{"formula": "HfZrTi2N4", "sg": "I-4m2", "xc": "r2SCAN", "conventional cell volume [Å³]": 172.3, "number of formula units Z": 2}
{"formula": "ordered ZnS0.5Se0.5", "sg": "Cm, No. 8", "xc": "PBEsol", "conventional cell volume [Å³]": 332.7, "number of atoms in the cell": 16}
{"formula": "Ag2PtI6", "sg": "P-31m", "xc": "r2SCAN+rVV10", "cell volume V [Å³]": 310.1, "number of atoms in the cell": 9}
{"formula": "AcCsTeSe", "sg": "R3m, No. 160", "xc": "r2SCAN", "conventional cell volume (hexagonal axes) [Å³]": 513.6, "number of formula units Z": 3, "volume per atom [Å³]": 42.80}
{"formula": "delta-niobium nitride", "xc": "revPBE", "volume of the conventional unit cell (8 atoms) [Å³]": 87.28}
{"formula": "Na2PtSi2", "sg": "P-3m1", "xc": "WC", "unit cell volume [Å³]": 144.0, "number of formula units Z": 1, "volume per atom [Å³]": 28.79}
{"formula": "Sn8NiCu", "sg": "C222, No. 21", "xc": "r2SCAN", "cell volume V (20 atoms) [Å³]": 466.7}
{"formula": "Mg3SeS2", "sg": "C2/c, No. 15", "xc": "r2SCANh", "unit cell volume [Å³]": 443.5, "number of formula units Z": 4}
{"formula": "AuK2", "sg": "P6/mmm, No. 191", "xc": "LAK", "volume of the conventional unit cell [Å³]": 104.9, "number of formula units Z": 1, "volume per atom [Å³]": 34.96}
{"formula": "HfTaSe4", "sg": "P2/m, No. 10", "xc": "rev-vdW-DF2", "volume of the unit cell (Z = 1) [Å³]": 138.5, "volume per atom [Å³]": 23.08}
{"formula": "Cr2Ni2La8O17", "sg": "C2, No. 5", "xc": "PBE+U", "unit cell volume [Å³]": 788.8, "number of atoms in the cell": 58}
{"formula": "Nb3KRb2O9", "sg": "P3m1, No. 156", "xc": "PBEsol", "unit cell volume (Z = 1) [Å³]": 198.3}
{"formula": "rock-salt cadmium sulfide", "xc": "PBEsol", "unit-cell volume (Z = 4) [Å³]": 158.1}
{"formula": "InPt5Ge", "sg": "P4/mmm, No. 123", "xc": "PET-MAD-S 1.6 (machine-learned potential)", "cell volume [Å³]": 114.6, "number of atoms in the cell": 7}
{"formula": "NaLi2AlF6", "sg": "I41/acd", "xc": "PBE0", "volume of the conventional unit cell [Å³]": 1770, "number of formula units Z": 16}
{"formula": "PtW", "sg": "P4/mmm, No. 123", "xc": "EAM (force field)", "unit cell volume [Å³]": 33.27, "number of formula units Z": 1}
{"formula": "Sc4CaSrO8", "sg": "F-43m, No. 216", "xc": "MACE-MPA-0+D3(BJ) (machine-learned potential)", "conventional cell volume [Å³]": 772.7, "number of formula units Z": 4}
{"formula": "ordered Ta0.625Nb0.375N", "sg": "Amm2, No. 38", "xc": "HSE06", "unit cell volume [Å³]": 335.3, "number of atoms in the cell": 32, "volume per atom [Å³]": 10.48}
{"formula": "AcNbO4", "sg": "Pnma", "xc": "r2SCAN+rVV10", "volume of the conventional unit cell (24 atoms) [Å³]": 344.2}
{"formula": "Hf3STe2Se3", "sg": "P1", "xc": "r2SCAN+D3(BJ)", "unit cell volume [Å³]": 244.4, "number of atoms in the cell": 9}
{"formula": "Ga7As6Sb", "sg": "R3m, No. 160", "xc": "r2SCAN", "unit-cell volume (hexagonal axes) [Å³]": 990.9, "number of atoms in the cell": 42, "volume per atom [Å³]": 23.59}
{"formula": "Al4Ni2CoTa", "sg": "P4/mmm, No. 123", "xc": "PET-OMat-S (machine-learned potential)", "conventional cell volume (8 atoms) [Å³]": 106.6}
{"formula": "Nb4CN", "sg": "P-3m1, No. 164", "xc": "vdW-DF-C09", "volume of the conventional unit cell [Å³]": 82.11, "number of formula units Z": 1}
{"formula": "Cs2Ag2ZrTe4", "sg": "C222", "xc": "HSE06", "unit cell volume (Z = 2) [Å³]": 685.6, "volume per atom [Å³]": 38.09}